Computed values

Q: What does DFT (r2SCAN) give for Sr3Pd4Al2 (space group C2/m)?
A: The absorption cross section per unit volume of a small sphere in water from 400 to 700 nm is 34 μm²/μm³ and the absorption cross section per unit volume of a small sphere in water from 700 to 1350 nm is 5.0 μm²/μm³.

Task: estimate the HSE06, on the structure from r2SCAN+U, of the electrons alone, at long wavelengths result for Bi3Fe2GaO9 (space group Cc).
Answer: refractive index 2.438 and Δn 0.109

Q: What does r2SCAN+rVV10 give for Ba4Bi3F4 (space group I4/mmm)?
A: The heat of formation is -2.67 eV per atom.

Q: What does DFT (r2SCAN) give for the (01-18) facet of Zr2Nb2C3N (space group R-3m, no. 166)?
A: The surface formation energy is 1.58 J/m².

Task: estimate the DFT (r2SCAN) result for NiRh9Ir2 (space group P4/mmm).
Answer: d(log moment)/d(log volume) 3.04 and hydrostatic bulk modulus 287 GPa

Q: What does DFT (r2SCAN) give for ScNi5Ge2 (space group Immm)?
A: The spectral extent of optical hyperbolicity is 0.00 eV and the absorptive part ε_2 of the interband dielectric function averaged from 800 to 2500 nm is 48.

Q: What does r2SCAN+rVV10 give for P substituting for S in AgSbS (space group Pnma) (1 in 8)?
A: The computed energy separation between the highest filled and lowest empty states is 0.000 eV.

Q: What does DFT (r2SCAN) give for Zr2RhIrGe2 (space group Pmc21)?
A: The heat of formation is -0.99 eV per atom.

Task: estimate the DFT (r2SCAN) result for HfZr4Ru (space group C2/m, no. 12).
Answer: real permittivity ε′ at 633 nm 0.49 and imaginary relative permittivity (2nk) at 633 nm 26

Q: What does DFT (r2SCAN) give for CaIn2SnO6 (space group R3, no. 146) (under biaxial strain of -0.75% in the (10-10) plane)?
A: The lowest optical phonon frequency at Γ (imaginary shown as negative) is 136.5 cm⁻¹, the mean electronic dielectric constant ε_∞ is 4.047 and the static refractive index n(0) averaged over directions is 2.012.

Task: estimate the r2SCAN+rVV10 with HSE06 band edges result for Pa-3 ZnSe2(110) with a Pm-3m AuZn(110) overlayer, lattice match 2 (remark: this method failed a lab check: a barrier's change between two metals on one substrate).
Answer: barrier height Φ_Bn 1.23 eV and barrier height Φ_Bp 0.428 eV

Q: What does r2SCAN+U+rVV10 shifted to the HSE06 gap give for krautite (MnHAsO4·H2O)?
A: The index of refraction along b at a wavelength of 589 nm is 1.68, the refractive index n for 589 nm light polarised at 18° to the c axis is 1.68 and the principal refractive index at 589 nm (11° from a) is 1.72.
Measurements on MnHAsO4·H2O (P21) find a refractive index of 1.686 (krautite, at 589 nm, greatest principal value).

Task: estimate the r2SCAN+rVV10 result for Ba2PdPt3Bi4 (space group P-4m2, no. 115).
Answer: imaginary part of the interband dielectric function at 3 eV 10 and imaginary part of the interband dielectric function at 5 eV 8.3

Task: estimate the r2SCAN + spin-orbit coupling result for MnRhIr2 (space group I-4m2, no. 119).
Answer: m_L(Mn) with spins along the c direction 0.047 μB and m_L(Mn) with spins along the a direction 0.054 μB

Q: What does DFT (r2SCAN) give for BST 50/50 (space group I4mm, no. 107)?
A: The m_e* (DOS) is 1.2 m0, the electron effective density of states (Nc) at 300 K is 3.4e+19 per cm³, the energy difference between the first and second conduction bands is 0.24 eV, the m_h is 1.5 m0, the hole DOS mass m_dh is 2.8 m0 and the valence band effective density of states N_v at 300 K is 1.2e+20 per cm³.

Q: What does Boltzmann equation in r2SCAN, with Cu's mass set to 24.3 give for chalcopyrite copper aluminium disulphide (temperature: 300, grain: 20, mass of: Cu, mass: 24.3)?
A: The off-diagonal share of the phonon thermal conductivity at 300 K from r2SCAN Boltzmann transport with one atomic species assigned a different mass is 1.43 %, the four-phonon contribution to the total scattering rate of heat-carrying phonons at 300 K with one element's mass modified (BTE, r2SCAN) is 13.8 %, the mean free path above which phonons carry half of the heat at 300 K (Boltzmann transport equation, r²SCAN, altered mass for one element) is 189.3 nm, the lattice thermal conductivity along the a axis at 300 K from the Boltzmann transport equation in r2SCAN with the atomic mass of one element changed is 14.06 W/(m K), the phonon thermal conductivity along the b axis at T = 300 K from r²SCAN Boltzmann transport calculations with the mass of one atomic species modified is 14.06 W/(m K) and the κ_L along c at 300 K (r2SCAN BTE, mass of one atomic species changed) is 14.96 W/(m K).